compound; symmetry; method; n(Zn 3d) per atom summed over filled states; centroid of the occupied Zn 3d PDOS (E_F = 0) [eV]; n(Ni 3d) per atom summed over filled states; centroid of the occupied Ni 3d PDOS (E_F = 0) [eV]; n(O 2p) per atom summed over filled states; centroid of the occupied O 2p PDOS (E_F = 0) [eV]
Zn2Ni9O13; #12; r2SCAN+U; 9.9; -5.11; 8.2; -3.15; 5.1; -3.52